Calculated properties

N-type carriers in orthorhombic magnesium selenate (Pnma) was studied in r²SCAN + SOC, where its (S²σ/τ)_max at room temperature equals 3.1 ×10¹⁰ W/(m K² s), its (S²σ/τ)_max at T = 600 K equals 8.4 ×10¹⁰ W/(m K² s) and its (S²σ/τ)_max at T = 900 K equals 15 ×10¹⁰ W/(m K² s).
rhombohedral Lu3O (R-3c) was studied in sX-LDA, where its N(E) within ~0.2 eV of EF equals 0.845 states/eV per atom.
hexagonal titanium disulphide (P63/mmc) was studied in r²SCAN and r²SCAN+rVV10 (remark: has imaginary modes), where its high-frequency dielectric constant equals 14.3, its refractive index (RI) equals 3.78, its optical anisotropy Δn equals 1.848, its reflectivity below the band gap equals 0.338, its αe equals 12.4 Å³ per formula unit and its frequency of the highest polar LO mode equals 396 1/cm. Measurements on TiS2 (P-3m1) find an electronic permittivity of 13.7 (in the basal plane, infrared reflectivity) and a refractive index of 3.79 (at 589 nm, only one index listed).
Within r²SCAN, cubic LaMg2Zn (F-43m) is found to have an interband contribution to ε2 at 3 eV of 9.4 and an interband contribution to ε2 at 5 eV of 5.7.
Within r²SCAN+rVV10, Al2SiO5 (Pnnm) (temperature: 300, grain: 1) is found to have a LTC in the direction of easiest heat flow at room temperature from the phonon Boltzmann equation at the r2SCAN level of 16.51 W/m·K, a Tr(κL)/3 of the isotopically pure material at room temperature (BTE, r2SCAN functional) of 13.28 W/m·K, a relative weight of four-phonon processes in the scattering of heat-conducting phonons at room temperature (r2SCAN Boltzmann transport) of 6.3 %, a MFP below which phonons contribute 50% of κ_lat at room temperature (r²SCAN, BTE) of 57.5 nm, a phononic thermal conductivity κph parallel to the crystallographic a axis at room temperature from the BTE at the r2SCAN level of 8.25 W/m·K and a b-axis κl at room temperature obtained by solving the BTE with the r²SCAN functional of 14.91 W/m·K. As measured, it has a thermal conductivity of 7.57 W/(m K) (andalusite, polycrystal, 298 K).
A two-dimensional structure of WMo2S6 (biaxially strained in plane by +3%) was studied in GGA-PBEsol, where its conduction band minimum below the vacuum level equals 4.63 eV.
tetragonal YSc2AuO (P4/mmm) was studied in r²SCAN, where its Re εr at 633 nm wavelength equals 3.0 and its imaginary part of the dielectric function at 633 nm equals 18.
Ge7Si3C4 (R3m) was studied in r²SCAN, where its incompressibility equals 100 GPa.
tetragonal CdIn2Po4 (I-4) was studied in r²SCAN+rVV10 shifted to the HSE06 gap, where its theoretical blueshift of the absorption onset from the bandgap equals 0.09 eV, its threshold energy for direct absorption of 10 per micrometer equals 1.87 eV, its α_dir(589 nm) equals 27 per μm and its theoretical maximum power conversion efficiency of a 0.5 μm thick solar cell from direct absorption equals 15.7 %.
rhombohedral La2ZnPtO6 (R-3) was studied in vdW-DF3-opt1, where its direction-averaged hole mass mh (harmonic mean) equals 1.842 m_0.
Within r²SCAN+rVV10, K3NaPo2 (Ibam) is found to have a theoretical direct gap Eg,dir with spin-orbit coupling included of 1.18 eV.
monoclinic SnSbTeSe2 (P21/m) was studied in r²SCAN+rVV10, where its incompressibility equals 25 GPa.
Within r²SCAN, rhombohedral MgCuAu4Zn2 (R-3m) is found to have an E_form of -0.29 eV/atom.
Within HSE06 + SOC, hole transport in orthorhombic Sn(SCN)F (Pnma) is found to have a (S²σ/τ)_max at room temperature of 12 ×10¹⁰ W/(m K² s), a (S²σ/τ)_max at T = 600 K of 29 ×10¹⁰ W/(m K² s) and a (S²σ/τ)_max at T = 900 K of 39 ×10¹⁰ W/(m K² s).
Within r²SCAN, tetragonal Mn2NiPd5 (I4/mmm) is found to have an average Bader volume of Mn of 10.7 Å^3, an average Bader volume of Ni of 12.4 Å^3 and an average Bader volume of Pd of 16.1 Å^3.
amorphous SnO2-ZnO-In2O3 (28.9 mol% ZnO and 7 mol% In2O3, balance SnO2) was studied in r²SCAN with HSE06's shift (remark: a learned potential made the glass), where its theoretical optical band gap (Tauc) equals 2.122 eV and its RI at 633 nm equals 2.081.